Computed values

Ba8 Ca2 O25 V6 (P3), O self-interstitial (O_i) / r2SCAN meta-GGA / binding energy of an extra oxygen atom to the host lattice: 0.99 eV / excess volume of the cell with one added O atom over the pristine cell: -0.2 Å^3 / change in total magnetic moment of the cell on adding one O atom: 0.00 μB
K16 Mo7 O29 (Pm), O self-interstitial (O_i) / r2SCAN meta-GGA / binding energy of an extra oxygen atom to the host lattice: 1.13 eV / excess volume of the cell with one added O atom over the pristine cell: -1.6 Å^3 / change in total magnetic moment of the cell on adding one O atom: 0.00 μB
Al1 Pt1 Ti1 (P6_3/mmc), O interstitial (O_i) / r2SCAN meta-GGA / binding energy of an extra oxygen atom to the host lattice: 2.14 eV / excess volume of the cell with one added O atom over the pristine cell: 13.1 Å^3 / change in total magnetic moment of the cell on adding one O atom: 4.51 μB